Simulation summary

Formula & Space group & Method & Result \\
\hline
LaLuIn2O6 & R32 & DFT (PBEsol) & unit-cell volume (hexagonal axes) 402.9 Å³; number of atoms in the cell 30 \\
monoclinic ZnCd$_{4}$S$_{2}$Te$_{3}$ & No. 8 & HSE06 hybrid DFT & volume of the unit cell 592.5 Å³; number of formula units Z 2; volume per atom 29.63 Å³ \\
perovskite InCrO$_{3}$ & - & r2SCAN+U & unit cell volume (Z = 4) 210.4 Å³; volume per atom 10.52 Å³ \\
stibnite antimony(III) sulfide & No. 62 & PET-OMat-S+D3(BJ) (machine-learned potential) & unit cell volume (Z = 4) 467.7 Å³ \\
trigonal TaWMo$_{2}$S$_{8}$ & No. 156 & HSE06+D3(BJ) & volume of the unit cell (Z = 1) 204.5 Å³ \\
cubic Na$_{3}$Li$_{3}$Al$_{2}$F$_{12}$ & No. 230 & PBE0 & cell volume 1794 Å³; number of formula units Z 8 \\
Co2PtNiSi2 & P-4m2 & DFT-LDA & unit-cell volume (6 atoms) 74.90 Å³; volume per atom 12.48 Å³ \\
cubic BaRaCaSeO$_{6}$ & No. 216 & r2SCAN+D3(BJ) & conventional cell volume (40 atoms) 559.0 Å³; volume per atom 13.97 Å³ \\
LiZn2InSeS3 & P2/m & r2SCAN+rVV10 & unit-cell volume (16 atoms) 349.3 Å³ \\
tetragonal YScSe & No. 129 & r2SCAN meta-GGA & unit cell volume 131.5 Å³; number of atoms in the cell 6 \\
CsAuThTe3 & Cmcm & r2SCAN+rVV10 & unit-cell volume 868.6 Å³; number of formula units Z 4 \\
anatase titania & - & SevenNet-l3i5 (machine-learned potential) & unit-cell volume (12 atoms) 140.8 Å³; volume per atom 11.73 Å³ \\
hexagonal TlBi$_{2}$ & No. 191 & r2SCAN+rVV10 & unit cell volume (3 atoms) 93.66 Å³; volume per atom 31.22 Å³ \\
Ca2AuSi & Fm-3m & r2SCAN meta-GGA & volume of the unit cell 372.3 Å³; number of formula units Z 4; volume per atom 23.27 Å³ \\
monoclinic Pb$_{4}$(CO$_{3}$)I$_{6}$·H$_{2}$O & No. 11 & r2SCAN+rVV10 & unit-cell volume 841.5 Å³; number of formula units Z 2 \\
CuSnAsSb & R3m & SevenNet-l3i5 (machine-learned potential) & unit cell volume (hexagonal axes) 325.9 Å³; number of formula units Z 3; volume per atom 27.16 Å³ \\